Calculated properties

C6H4Ag2N8 [Pna21], Ag vacancy, site 4a at 0.15 0.79 0.39, in equilibrium with the phases into which the crystal would decompose by r²SCAN+rVV10 with HSE06 band edges (remark: further charges may be stable) => formation energy for E_F in the middle of the band gap 0.41 eV
As4BeSi2Zn [I-4], Zn antisite on the Be site, at the defect's most favorable μ limit by r²SCAN with HSE06 band edges => formation energy for E_F in the middle of the band gap 0.03 eV
B20 GeRu [P2_13], Ru monovacancy, at the defect's most favorable μ limit by r²SCAN with HSE06 band edges => formation energy for E_F in the middle of the band gap 0.58 eV
Lu2Si2O7 [C2/m], interstitial H, in the growth that favours it most by r²SCAN with HSE06 band edges => formation energy for E_F in the middle of the band gap 1.26 eV
AlVO4 (aluminum vanadate) [C2/m], O self-interstitial, at the defect's most favorable μ limit by r²SCAN with HSE06 band edges => formation energy for E_F in the middle of the band gap 3.06 eV
BaF2O7Si2Y2 [P-1], O monovacancy, Wyckoff position 2i (0.29, 0.55, 0.64), at the chemical potential limit that most favours the defect by r²SCAN with HSE06 band edges (remark: further charges may be stable) => formation energy for E_F in the middle of the band gap 1.37 eV
1T-zirconium disulfide [P-3m1], N-for-S substitution, at the defect's most favorable μ limit by r²SCAN+rVV10 with HSE06 band edges => formation energy for E_F in the middle of the band gap 1.19 eV
AgCuGa2O4 [P-6m2], Cu on Ag's site, in the growth that favours it most by r²SCAN with HSE06 band edges => formation energy for E_F in the middle of the band gap -0.07 eV
Ag2MgSnSe4 [I-4], Sn vacancy, in the growth that favours it most by r²SCAN+rVV10 with HSE06 band edges (remark: further charges may be stable) => formation energy for E_F in the middle of the band gap 2.78 eV
Hg2P2O7·2H2O [P-1], C-for-O substitution, Wyckoff 2i, x = 0.16, y = 0.76, z = 0.02, at equilibrium with the decomposition phases by r²SCAN with HSE06 band edges => formation energy for E_F in the middle of the band gap 7.43 eV
MgNa6S4 [P6_3mc], P-for-S substitution, 2b position, (x, y, z) = (1/3, 2/3, 0.06), growth chemical potentials giving the defect its lowest E_form by r²SCAN with HSE06 band edges => formation energy for E_F in the middle of the band gap 1.37 eV
cubic ceria, interstitial H, at the defect's most favorable μ limit by r²SCAN with HSE06 band edges => formation energy for E_F in the middle of the band gap 0.55 eV
sapphire (alumina), Ga-for-Al substitution, at the defect's most favorable μ limit by r²SCAN with HSE06 band edges => formation energy for E_F in the middle of the band gap 0.28 eV
chalcopyrite silver indium sulfide [I-42d], In antisite on the S site, at the defect's most favorable μ limit by r²SCAN with HSE06 band edges (remark: further charges may be stable) => formation energy for E_F in the middle of the band gap 2.59 eV
Cu2BeSiTe4 [I-42m], interstitial H, in the growth that favours it most by r²SCAN+rVV10 with HSE06 band edges => formation energy for E_F in the middle of the band gap 1.60 eV
BiSb7Te12 [C2/m], interstitial H, at the defect's most favorable μ limit by r²SCAN+rVV10 with HSE06 band edges => formation energy for E_F in the middle of the band gap 1.75 eV
SiC (silicon carbide) [P3m1], vanadium-for-Si substitution, 1b position, (x, y, z) = (1/3, 2/3, 0.6), growth chemical potentials giving the defect its lowest E_form by r²SCAN with HSE06 band edges => formation energy for E_F in the middle of the band gap 2.55 eV
BeO3Zn2 [Imm2], Zn antisite on the Be site, at the defect's most favorable μ limit by r²SCAN with HSE06 band edges => formation energy for E_F in the middle of the band gap -0.01 eV
Ba13Sn8Si6As22 [I-42m], As on Si's site, site 4d at 0 0.5 0.25, in the growth that favours it most by r²SCAN+rVV10 with HSE06 band edges => formation energy for E_F in the middle of the band gap 0.94 eV
La3ZnGaSe7 [P63], F on Se's site, site 6c at 0.09 0.57 0.73, in the growth that favours it most by r²SCAN+rVV10 with HSE06 band edges => formation energy for E_F in the middle of the band gap 1.53 eV
Bi4V2O11 [Cm], Ce on Bi's site, site 4b at 0 0.16 0, in the growth that favours it most by r²SCAN with HSE06 band edges (remark: The perfect crystal gains by a distortion that a defect or a carrier set off in another calculation, so it is probably unstable at 0 K, and these numbers are for the undistorted form) => formation energy for E_F in the middle of the band gap 0.53 eV
diopside (CaMgSi2O6) [C2/c], interstitial H, in the growth that favours it most by r²SCAN with HSE06 band edges => formation energy for E_F in the middle of the band gap 1.47 eV
AlGa4Sb5 [R3m], Al antisite on the Ga site, 3a site, fractional coordinates 0, 0, 0.2, growth limit where the defect forms most readily by r²SCAN+rVV10 with HSE06 band edges => formation energy for E_F in the middle of the band gap 0.03 eV
BiScTe3 [R3m], Bi monovacancy, at the defect's most favorable μ limit by r²SCAN+rVV10 with HSE06 band edges => formation energy for E_F in the middle of the band gap -0.70 eV